DFT results

## C2H4AgN5O5 (Cc)
r²SCAN+rVV10 results
cell volume V: 658.9 Å³
number of atoms in the cell: 68
volume per atom: 9.690 Å³

## Ga2SeS (P3m1)
MACE-MPA-0+D3(BJ) (machine-learned potential) results
conventional cell volume (16 atoms): 375.2 Å³

## AgPb2Nb3O10 (Cm)
HSEsol results
cell volume (128 atoms): 1747 Å³

## EuYbSnCl6 (P-6)
r²SCAN+rVV10 results
volume of the unit cell (Z = 1): 210.6 Å³